crystal, symmetry, theory, remark, result
rhombohedral perovskite Br3CsGe, -, PET-OMat-S (machine-learned potential), -, "unit cell volume (hexagonal axes, 15 atoms) 578.7 Å³; volume per atom 38.58 Å³"
Al4TaZr, F-43m, PET-MAD-S 1.6 (machine-learned potential), -, cell volume (Z = 4) 392.9 Å³
Co2CuPt, Pmmm, DFT-LDA, -, cell volume V 46.40 Å³; number of formula units Z 1
hcp Ag, -, GFN1-xTB (tight binding), -, unit cell volume 37.82 Å³; number of atoms in the cell 2
PtTiO4, Cmmm, r2SCAN meta-GGA, -, unit cell volume (Z = 2) 128.0 Å³
GeO4Si, P3121, DFT (PBE), -, unit cell volume (18 atoms) 247.7 Å³
CdGeNSb, P3m1, DFT (PBEsol), -, unit cell volume 89.37 Å³; number of atoms in the cell 4; volume per atom 22.34 Å³
TaVO4, P21212, r2SCAN+rVV10, -, unit cell volume 130.3 Å³; number of formula units Z 2; volume per atom 10.86 Å³
AlGa2N6Sc3, Cm, DFT (PBE), -, cell volume V 310.7 Å³; number of atoms in the cell 24; volume per atom 12.94 Å³
GeS4Se2V2, P-3m1, r2SCAN+rVV10, -, volume of the unit cell (9 atoms) 174.6 Å³
Sb2B3N3TeBr, P321, r2SCAN+rVV10, -, cell volume V 409.8 Å³; number of atoms in the cell 20
GeHgSe2, Pmn21, SCAN, doubtful: it relaxed to a cell whose proportions differ from the given one's by over 8%, unit cell volume 200.5 Å³; number of atoms in the cell 8